Simulation summary

- RuPt2Al3 (P4/mmm): HSE density of states within about 0.4 eV of the Fermi level 0.189 states/eV per atom, highest zone-centre vibration of the computed cell 425.1 cm⁻¹